[HSE06] Li2AgPtF8 (Cmmm): sizes of the largest moments within atomic spheres (Ag) = 0.58 μB, sizes of the largest moments within atomic spheres (F) = 0.11 μB
[PET-OMAD-S (machine-learned potential)] RhIn2 (P-62m): shear modulus (Hill average) = 28.49 GPa, Young's modulus (Hill average) = 78.57 GPa, elastic constant C11 = 169.1 GPa, elastic constant C12 = 105.5 GPa, elastic constant C13 = 99.96 GPa, elastic constant C33 = 99.55 GPa
[r2SCAN with HSE06 band edges] La3CoWO6S3 (P63/m), tungsten vacancy (VW): zero phonon line (electron capture at charge -5) = 0.80 eV, relaxation energy (electron capture at charge -5) = 0.35 eV, mean phonon energy (electron capture at charge -5) = 35 meV, lower bound on the Huang Rhys factor (electron capture at charge -5) = 10.1, classical barrier to nonradiative capture (electron capture at charge -5) = 0.14 eV, emission peak if radiative (electron capture at charge -5) = 0.45 eV
[r2SCAN+U, at the ground state's structure] GdLu2Al5O12 (I41/acd): estimated depth of Ce³⁺'s 5d level below the conduction band = 0.55 eV
[r2SCAN] orthorhombic SrCuO2: elastic constant (C11) = 117 GPa, elastic constant (C12) = 59.4 GPa, elastic constant (C13) = 37.1 GPa, elastic constant (C22) = 249 GPa, elastic constant (C23) = 102 GPa, elastic constant (C33) = 235 GPa
[r2SCAN] tetragonal Heusler Rh2FeSn: interband ε2 (3 eV) = 15, interband ε2 (5 eV) = 6.6
[r2SCAN+rVV10] AgBiP2Se6 (R-3): highest phonon frequency = 458 cm-1, mean phonon frequency = 164 cm-1, Debye temperature of the mean phonon frequency = 315 K, widest phonon gap = 126 cm-1, zero point energy = 30.6 meV/atom, isochoric specific heat at 298 K = 0.270 J/(g K)
[HSE06] Ga2AlBAs4 (I-42m), cell parameters taken from Ga2AlBP4: calculated smallest direct gap = 1.407 eV
[r2SCAN with HSE06 band edges] diopside-type CaMgGe2O6, substitutional lithium on the magnesium site (LiMg): transition level below conduction band (+3/+2) = 4.95 eV, transition level above valence band (0/-1) = 1.52 eV, transition level below conduction band (0/-1) = 3.65 eV
[r2SCAN+rVV10] Ni(001) bonded to YPO4(100) (zircon structure): spacing = 1.94 Å
[r2SCAN] BaAu11Sn (C2/m): resistivity times mean free path along worst axis = 26.0 ×10⁻¹⁶ Ω m²
[r2SCAN] Mn2CuAu9 (P4/mmm): sizes of spin moments (with spin-orbit coupling, Mn) = 4.38 μB
[r2SCAN with HSE06 band edges] Li5TlO4 (P42/nmc), substitutional dysprosium on the thallium site (DyTl), under the most favorable growth conditions for the defect: formation energy with Fermi level in mid gap = 0.52 eV
[r2SCAN] zircon-type ZrSiO4, pair made of substitutional fluorine on the oxygen site and substitutional yttrium on the zirconium site (FO–YZr) (remark: the host may rearrange around F_O–Y_Zr(-2)): transition level above valence band (0/-2) = 4.95 eV
[r2SCAN] TaV5Mo6 (Immm): plasma frequency = 7.17 eV, rms Fermi velocity = 6.94 ×10⁵ m/s, resistivity times mean free path = 7.01 ×10⁻¹⁶ Ω m², lowest plasma frequency = 6.61 eV, highest plasma frequency = 7.69 eV, resistivity times mean free path along best axis = 6.18 ×10⁻¹⁶ Ω m²
[r2SCAN] tungsten digermanide (110) surface (I4/mmm): surface energy = 1.9 J/m2